We ran HSE on EuAgTeF [No. 129] (uniaxial [110] strain of +1.5%) and found that its magnetic moment is 1.75 μB per atom.
We ran r²SCAN+rVV10 on double perovskite Sr2InTaO6 and found that its magnetic moment is 0.00 μB per atom.
When Cr2Ru [Fd-3m] is calculated with r²SCAN, the magnetic moment is 0.00 μB per atom.
When Zr6Os2Ir [No. 139] is calculated with r²SCAN, the magnetic moment is 0.00 μB per atom.
When GdPS4 [No. 142] is calculated with r²SCAN, the magnetic moment is 0.00 μB per atom.
When CeInNSe2 [No. 166] is calculated with r²SCAN, the magnetic moment is 0.00 μB per atom.
When HfTa7SbTeO25 [Amm2] is calculated with HSE, the magnetic moment is 0.00 μB per atom.
We ran r²SCAN+rVV10 on CsNpTe2 [No. 194] and found that its magnetic moment is 1.00 μB per atom.